## AlAs (Cd doping 10^19/cm³, Te doping 10^18.7/cm³, growth temp. 900°C, anion share 0.85)
VASP (PBEsol with hybrid band edges) results
log10 of the holes per cm³: 17.56
log10 of the solubility per cm³: 18.97
supersaturation: 0.0186 eV

## 10^19.55 cm⁻³ P-doped ZnTe from growth at 1000 °C and anion share 0.45
VASP (PBEsol with hybrid band edges) results
log10 of the holes per cm³: 19.54
log10 of the compensating charge per cm³: 17.86
supersaturation: 0.184 eV

## 10^17.75 cm⁻³ Zn-doped GaSe from growth at 650 °C and anion share 1
VASP (PBEsol with hybrid band edges) results
log10 of the holes per cm³: 15.94
acceptor level: 0.239 eV
supersaturation: 0.259 eV

## 4H-SiC, doped with 10^20.3 cm⁻³ Al, grown at 2100 °C with anion share 1
Our DFT code (r2SCAN) results
log10 of the holes per cm³: 20.11
acceptor level: 0.160 eV
supersaturation: -0.262 eV